First-principles data

- Ge$_6$V$_6$Y [Immm]: r2SCAN meta-GGA electronic DOS at the Fermi energy 0.32 per eV per atom
- GaIn$_6$ [C2/m]: r2SCAN meta-GGA electronic DOS at the Fermi energy 0.46 per eV per atom
- BiS$_5$SnSr$_2$ [Cmc2$_1$]: r2SCAN+rVV10 electronic DOS at the Fermi energy 0.16 per eV per atom
- Co$_2$MgSc$_6$ [Immm]: r2SCAN meta-GGA electronic DOS at the Fermi energy 1.14 per eV per atom
- CsF$_2$PuS [Cmcm]: r2SCAN meta-GGA electronic DOS at the Fermi energy 0.022 per eV per atom
- Rh$_2$ScTi [P4/mmm]: r2SCAN meta-GGA electronic DOS at the Fermi energy 0.69 per eV per atom
- Y3AlN [Cmcm]: r2SCAN meta-GGA electronic DOS at the Fermi energy 0.37 per eV per atom
- Chevrel-phase LuMo$_6$Se$_8$: r2SCAN meta-GGA electronic DOS at the Fermi energy 0.49 per eV per atom
- NiZnSb [F-43m]: r2SCAN meta-GGA electronic DOS at the Fermi energy 0.36 per eV per atom
- Chevrel phase CeMo$_6$S$_8$: r2SCAN meta-GGA electronic DOS at the Fermi energy 0.41 per eV per atom
- La$_2$Ni$_2$Sn$_3$ [Cmcm]: r2SCAN meta-GGA electronic DOS at the Fermi energy 0.47 per eV per atom
- Fe$_2$Pd$_5$Zn [Pbam]: r2SCAN meta-GGA electronic DOS at the Fermi energy 0.39 per eV per atom